First-principles data

According to MS-B86bl, SrLi2Pd in Cmcm has a density of states within about 0.2 eV of the Fermi energy of 0.369 states/eV per atom. At the WC level, cubic Sr2HfFeO6 in Fm-3m shows a density of states within about 0.2 eV of the Fermi energy of 0.365 states/eV per atom, a spin polarization ratio near the Fermi energy of -100 % and a highest spin magnetic moment among all atomic sites of 1.656 μ_B. At the r2SCAN+U level, monoclinic K2Mn3F8 in C2/m shows a hull distance of 49 meV atom⁻¹ and a density of 3.05 g cm⁻³. At the r2SCAN meta-GGA level, BaSi2-type SrGe2 shows an electron mass parallel to the c-axis of 0.22 m_0, a b-axis electron effective mass of 0.57 m_0 and a conduction-band effective mass along a of 1.7 m_0. According to r2SCAN+DMFT at 600 K with a fixed double counting, paramagnetic, La2Co3Ru in C2/m (double counting: fixed, bands: r2scan, kelvin: 600) has a DMFT bandgap Eg in the PM phase of 0.0 eV, a largest long-time local moment (z component, paramagnetic DMFT) of 0.60 μ_B and a largest instantaneous local magnetic moment along one axis from DMFT of 1.53 μ_B. According to GGA-PBEsol, GaAl3AsSb3 in P3m1 (-1.2% uniaxial strain along [0001]) has a minimum optical phonon frequency ω_min at the Γ point (imaginary modes negative) of 37.91 cm^-1. According to r2SCAN+rVV10, a neutral missing Zn atom in cubic TaRhCoZn in F-43m (32-atom simulation cell) has a density of states within about 0.4 eV of the Fermi energy of 0.390 states/eV per atom, a spin polarization ratio near the Fermi energy of 68.79 %, a net μ_spin per cell of 6.211 μ_B and a highest spin magnetic moment among all atomic sites of 1.175 μ_B. At the PBEsol+DMFT level, a P-on-N substitution (next to 4 Hf, 1 V and 1 W) in tetragonal HfV2WN2 in P4mm (doped with 25% phosphorus) shows a largest paramagnetic-state d-shell local moment at long times of 0.347 μ_B and a largest instantaneous d-shell magnetic moment of 1.885 μ_B. At the r2SCAN+rVV10 level, monoclinic Zr2AsSe6 in C2/m shows a magnitude of the As quadrupole coupling constant of 32.6 MHz and a max. NQR freq. (As) of 16.3 MHz. According to r2SCAN meta-GGA, orthorhombic LiIr5Be6 in Immm has a CIELAB lightness L* of 76, an a* of 1, a CIELAB b* of -2 and a CIELAB chroma of 2. At the r2SCAN meta-GGA level, the (110) surface of zinc blende BeSe shows a valence band maximum below the vacuum level of 6.2 eV. According to r2SCAN+rVV10, trigonal Na2SnBr6 in P-31m has a stiffness coefficient c11 of 29.6 GPa, a stiffness coefficient c12 of 9.8 GPa, a stiffness coefficient c13 of 3.1 GPa, a stiffness coefficient c33 of 17.8 GPa, a stiffness coefficient c44 of 2.0 GPa and a stiffness coefficient c15 of 1.0 GPa. At the r2SCAN meta-GGA level, Ti2RhGa in Cmmm shows a volume-normalized absorption cross section of a small nanosphere in water (400–700 nm) of 14 μm²/μm³ and a volume-normalized absorption cross section of a small nanosphere in water (700–1350 nm) of 5.1 μm²/μm³. At the GGA-PBEsol level, trigonal Mg2Y3Sn in P-3m1 ((0001) biaxial strain, ε = -2.4%) shows an atomic volume of 25 Å³/atom. According to MACE-MPA-0 (machine-learned potential), orthorhombic Mo5Fe3 in Cmmm has a compression modulus of 223 GPa. At the r2SCAN+rVV10 level, triclinic MnGe2Se4 in P-1 shows a sliding barrier ΔE_slide of 3.78 meV Å⁻² and a barrier height for layer gliding (at the higher-barrier gap where there are two) of 3.78 meV Å⁻². According to r2SCAN meta-GGA, BaSrAgIn in Amm2 has a real part of the dielectric constant at a wavelength of 633 nm of -4.0 and an Im(ε) at 633 nm of 9.5. According to GGA-PBEsol, Ba2RuRhSn2 in P-4m2 has a C33 of 37.64 GPa, a C44 of 11.86 GPa, a Voigt-Reuss-Hill Poisson ratio ν_VRH of 0.265, a longitudinal wave velocity of the polycrystalline aggregate of 3.070 km/s, an aggregate shear-wave velocity VS of 1.736 km/s and a θD^el of 189.6 K. At the r2SCAN meta-GGA level, Nb2MnRh5 in Pbam shows a formation energy of -0.5 eV atom⁻¹. At the r2SCAN meta-GGA level, ZrTiRh in P4/nmm shows a volume-normalized absorption cross section of a small nanosphere in water (400–700 nm) of 13 μm²/μm³ and a volume-normalized absorption cross section of a small nanosphere in water (700–1350 nm) of 4.0 μm²/μm³. At the r2SCAN with HSE06 band edges level, a Be-on-B substitution in tetragonal CuBO2 in I-42d (remark: further charges may be stable; Its formation energy is below zero at every Fermi level, so either the crystal takes up this defect in bulk, or a competing phase that would limit it isn't listed) shows a 0–0 transition energy for electron capture starting from charge state 0 of 1.93 eV, a relaxation energy for electron capture in charge state 0 of 0.68 eV, an avg. phonon energy (e⁻ capture at q = 0) of 86 meV, a lower bound on the HR factor for electron capture at charge 0 of 7.9, a classical CC-diagram barrier to nonradiative electron trapping by a defect of charge 0 of 0.57 eV and a PL band maximum ħω_max for radiative capture of a CBM electron in charge state 0 of 1.24 eV. According to r2SCAN meta-GGA, monoclinic La2Mo2C3 in P21/c has a ρλ figure of merit along the worst transport axis of 42.9 ×10⁻¹⁶ Ω m². At the r2SCAN+U level, Sr3MnSb2O9 in P-3m1 (remark: has imaginary modes; without LO-TO splitting) shows a maximum zone-center phonon frequency (no LO-TO splitting) of 752 cm^-1. According to HSE06 hybrid DFT, orthorhombic Ba3InBi3 in Cmce has a calculated energy gap of 0.5 eV.